Simulation summary

trigonal Cs3Ag2PdBr9 (P-3m1) | r2SCAN+rVV10 | average volume of cesium atoms by Bader partitioning 36.2 Å^3 | average volume of silver atoms by Bader partitioning 17.6 Å^3 | average volume of palladium atoms by Bader partitioning 15.4 Å^3 | average volume of bromine atoms by Bader partitioning 33.0 Å^3
Cu2HfAl (P63/mmc) | r²SCAN | elastic shear modulus 81.9 GPa | E 207 GPa | Poisson ratio 0.26 | ρ 9.23 g cm⁻³ | bulk modulus B 146 GPa | elastic anisotropy index Aᵁ 0.01
monoclinic La2OBr3 (C2/m) | r2SCAN+rVV10 shifted to the HSE06 gap | RI (long-wavelength limit) 2.34 | optical dielectric constant 5.49 | refractive index n (λ = 589 nm) 2.48 | optical birefringence (λ → ∞) 0.119 | 589 nm birefringence 1.453 | direct optical absorption onset E_onset at 1 μm⁻¹ 1.54 eV
orthorhombic Mg8Ga3Sn2 (Cmmm) | r²SCAN | number of 5p electrons per tin atom in filled states 4.3 | centre of gravity of the occupied Sn 5p states with respect to the Fermi energy -2.28 eV
IrZn8 (I4/mmm) | r²SCAN | interband imaginary permittivity ε″ at 0.5 eV 39 | interband imaginary permittivity ε″ at 0.75 eV 47 | interband imaginary permittivity ε″ at 1 eV 41 | interband imaginary permittivity ε″ at 1.25 eV 37 | interband imaginary permittivity ε″ at 1.5 eV 31 | interband imaginary permittivity ε″ at 2 eV 18
tetragonal Y2GeWO8 (I-4) | r2SCAN shifted to the HSE06 gap | RI (long-wavelength limit) 2.02 | optical dielectric constant 4.09 | refractive index n (λ = 589 nm) 2.06 | optical birefringence (λ → ∞) 0.077 | 589 nm birefringence 0.085 | V-number 37
monoclinic Ba2VF8 (C2/m) | r2SCAN+U | width of the fully spin-polarized energy window below the VBM 2.16 eV | fully spin-polarised energy range at the bottom of the conduction band 0.74 eV
Ba2CoSi2O7 (C2/c), at 600 K | r2SCAN+U | lattice contribution to the thermal conductivity 1.6 W/(m K) | κ_lat without phonon-isotope scattering 1.6 W/(m K) | phonon thermal conductivity κph in grains of size 100 nm 1.4 W/(m K) | thermal diffusivity of the lattice 0.66 mm²/s | CV per unit volume 2.49 MJ/(m³ K) | anharmonic phonon linewidth as a percentage of phonon frequency (weighted by heat capacity) 5.7